| Formula | Space group | Functional | Highest thermal expansion in any direction at 300 K by HSE06 [10⁻⁶/K] | Size of the thermal expansion along the axis that changes most at 300 K by HSE06 [10⁻⁶/K] |
|---|---|---|---|---|
| ordered Ga₀.₂₅Al₀.₇₅N | P4̄3m, no. 215 | first-order quasi-harmonic phonons in HSE06 (with r²SCAN's k-mesh correction) | 3.1 | 3.1 |